crystal, space group, functional, direction-averaged linear CTE at 300 K from PBEsol [ppm/K], DFT-PBEsol average linear TEC in the range 300–1000 K [ppm/K], GGA-PBEsol mean Grüneisen coefficient at 300 K, (∂P/∂T)_V at 300 K from PBEsol [MPa/K]
CaPbSn, R3m, "PBEsol, quasi-harmonic to first order", 15.5, 15.8, 1.29, 1.65